DFT results

r2SCAN meta-GGA run on orthorhombic TiGeO4 in No. 65 finished: net magnetic moment = 0.00 μB per formula unit
DFT-LDA run on Co7Cu in Fm-3m (remark: another spin order may be lower) finished: net magnetic moment = 10.75 μB per formula unit
DFT (PBE) run on L21 MnCo2Ge finished: net magnetic moment = 5.00 μB per formula unit
r2SCAN+U run on tetragonal LiCuMnSnO4 in No. 82 (remark: the magnetic order is undecided) finished: net magnetic moment = 5.00 μB per formula unit
r2SCAN meta-GGA run on tetragonal CuRhSnS4 in No. 91 finished: net magnetic moment = 0.00 μB per formula unit
r2SCAN meta-GGA run on orthorhombic Ba3Cu4Si2 in No. 65 finished: net magnetic moment = 0.00 μB per formula unit
r2SCAN+rVV10 run on orthorhombic KCuUSe3 in No. 63 finished: net magnetic moment = 2.00 μB per formula unit
r2SCAN meta-GGA run on monoclinic NaAgFe2S4 in No. 4 finished: net magnetic moment = 10.0 μB per formula unit
r2SCAN+rVV10 run on monoclinic K2Hf4Ta2N9 in No. 12 finished: net magnetic moment = 0.00 μB per formula unit
r2SCAN meta-GGA run on Cu2MnSiSe4 in Pmn21 finished: net magnetic moment = 0.00 μB per formula unit
r2SCAN+rVV10 run on tetragonal Na17CaMg18IrBi17 in No. 99 (remark: the magnetic order is undecided) finished: net magnetic moment = 1.00 μB per formula unit
r2SCAN meta-GGA run on hexagonal NaAuSb in No. 194 finished: net magnetic moment = 0.4 μB per formula unit
DFT (PBE) run on tetragonal FePt3 in No. 123 finished: net magnetic moment = 0.00 μB per formula unit
r2SCAN meta-GGA run on hexagonal AcCuGe in No. 194 finished: net magnetic moment = 0.00 μB per formula unit
r2SCAN+rVV10 run on rhombohedral Ba2IrGa2 in No. 166 finished: net magnetic moment = 0.00 μB per formula unit
r2SCAN meta-GGA run on hexagonal Li2Rh6B3 in No. 187 finished: net magnetic moment = 0.00 μB per formula unit
r2SCAN meta-GGA run on tetragonal HfNbS in No. 129 finished: net magnetic moment = 0.00 μB per formula unit
r2SCAN meta-GGA run on tetragonal Cu2SeS in No. 122 finished: net magnetic moment = 0.00 μB per formula unit
r2SCAN+U+rVV10 run on trigonal HgVCl2 in No. 164 finished: net magnetic moment = 0.00 μB per formula unit
rev-vdW-DF2 run on orthorhombic AuGe2 in No. 61 finished: net magnetic moment = 0.00 μB per formula unit
r2SCANh run on monoclinic disodium trititanate in No. 11 finished: net magnetic moment = 0.00 μB per formula unit
r2SCAN meta-GGA run on tetragonal Ba2Cu4ScO3 in No. 139 finished: net magnetic moment = 0.00 μB per formula unit
r2SCAN meta-GGA run on tetragonal NaBaZrSbO6 in No. 129 finished: net magnetic moment = 0.00 μB per formula unit
r2SCAN+rVV10 run on monoclinic RhH2Cl6 in No. 15 finished: net magnetic moment = 0.00 μB per formula unit
r2SCAN+U run on TiWO4 in Cmmm finished: net magnetic moment = 0.00 μB per formula unit
B3LYP run on orthorhombic caesium tetrachlorocuprate in No. 62 finished: net magnetic moment = 1.00 μB per formula unit
optB86b-vdW run on monoclinic ZrSe2S in No. 11 finished: net magnetic moment = 0.00 μB per formula unit
r2SCAN meta-GGA run on tetragonal Ba3Lu2O7 in No. 139 (remark: the magnetic order is undecided) finished: net magnetic moment = 1.99 μB per formula unit
r2SCAN meta-GGA run on orthorhombic Sr2BeMnN4 in No. 36 finished: net magnetic moment = 0.00 μB per formula unit
r2SCAN meta-GGA run on orthorhombic GdNiGa4 in No. 63 finished: net magnetic moment = 0.00 μB per formula unit
r2SCAN meta-GGA run on hexagonal TlRh3Te2 in No. 191 (remark: the magnetic order is undecided) finished: net magnetic moment = 0.62 μB per formula unit
r2SCAN meta-GGA run on rhombohedral Li4YAs2 in No. 166 finished: net magnetic moment = 0.00 μB per formula unit